W2Mo3S10 [Cm]; r2SCAN+D3(BJ); volume of the conventional unit cell 536.8 Å³; number of formula units Z 2
Mg3VN2Se2 [P21/c]; r2SCAN+rVV10; volume of the conventional unit cell 521.0 Å³; number of formula units Z 4